First-principles data

Task: estimate the HSE06 result for ScWO4 (space group Cmmm, No. 65).
Answer: volume of the unit cell (12 atoms) 137.9 Å³

Q: What does GAM give for Zr2Rh2SbAs (space group P-4m2)?
A: The volume of the unit cell is 120.7 Å³ and the number of formula units Z is 1.

Task: estimate the r2SCAN+rVV10 result for Rb3TbEr2S6 (space group C2/m, No. 12).
Answer: volume of the unit cell (24 atoms) 637.9 Å³

Task: estimate the PBEsol result for SiC (space group I-4m2, No. 119).
Answer: volume of the unit cell (20 atoms) 210.6 Å³

Task: estimate the optB86b-vdW result for ordered In0.2Al0.8P0.4As0.6 (space group I-4m2, No. 119).
Answer: volume of the unit cell (20 atoms) 463.3 Å³ and volume per atom 23.17 Å³

Task: estimate the r2SCAN+U result for TiVO4 (space group P-421m).
Answer: volume of the unit cell (12 atoms) 121.6 Å³

Task: estimate the r2SCAN+rVV10 result for Ca2Eu2Bi2O (space group I4/mmm, No. 139).
Answer: volume of the unit cell (14 atoms) 391.4 Å³

Task: estimate the MACE-MPA-0 (machine-learned potential) result for Pb2SnZr3O9 (space group P4/mmm, No. 123).
Answer: volume of the unit cell (Z = 1) 222.3 Å³

Task: estimate the TM result for LiAg3TiSe4 (space group P-43m, No. 215).
Answer: volume of the unit cell 219.7 Å³ and number of atoms in the cell 9

Task: estimate the LDA result for MnI2 (space group C2/m, No. 12).
Answer: volume of the unit cell 185.2 Å³ and number of atoms in the cell 6

Q: What does PBE give for rutile GeO2 (space group P42/mnm)?
A: The volume of the unit cell (6 atoms) is 58.57 Å³.

Task: estimate the PBEsol result for Ti2N2S (space group Cmc21, No. 36).
Answer: volume of the unit cell (Z = 4) 353.5 Å³

Task: estimate the r2SCAN+rVV10 result for PaOCl (space group C2/m, No. 12).
Answer: volume of the unit cell (12 atoms) 247.7 Å³

Task: estimate the r2SCAN result for La3Li2Sn2 (space group Immm, No. 71).
Answer: volume of the unit cell (Z = 2) 415.9 Å³

Task: estimate the HSEsol result for Cs2Zn3TeS3 (space group Pna21, No. 33).
Answer: volume of the unit cell 986.4 Å³, number of formula units Z 4 and volume per atom 27.40 Å³

Task: estimate the LDA result for Na2Au (space group I4/mcm).
Answer: volume of the unit cell (Z = 4) 277.3 Å³

Task: estimate the PBEsol result for Pb2LiCuS2F2 (space group P-4m2, No. 115).
Answer: volume of the unit cell (8 atoms) 134.0 Å³

Task: estimate the mBEEF result for WAlO4 (space group Cmmm).
Answer: volume of the unit cell (12 atoms) 118.6 Å³ and volume per atom 9.882 Å³

Q: What does PET-OMat-S (machine-learned potential) give for W2TeO9 (space group P4/mmm, No. 123)?
A: The volume of the unit cell is 170.8 Å³ and the number of formula units Z is 1.

Q: What does EAM (force field) give for Pt3Ag5 (space group R-3m)?
A: The volume of the unit cell (hexagonal axes, Z = 3) is 372.5 Å³.

Q: What does PBEsol give for BeZnSnGeP4 (space group C2, No. 5) (remark: doubtful: it relaxed to a cell whose proportions differ from the given one's by over 8%)?
A: The volume of the unit cell (Z = 2) is 315.2 Å³.

Q: What does r2SCAN+rVV10 give for CuHgI3 (space group C2221, No. 20)?
A: The volume of the unit cell is 687.6 Å³, the number of atoms in the cell is 20 and the volume per atom is 34.38 Å³.

Q: What does vdW-DF3-opt2 give for scheelite-type SrMoO4 (space group I41/a)?
A: The volume of the unit cell is 349.0 Å³ and the number of formula units Z is 4.

Q: What does r2SCAN+rVV10 give for GeSiN2S (space group Pca21, No. 29)?
A: The volume of the unit cell (Z = 4) is 302.0 Å³.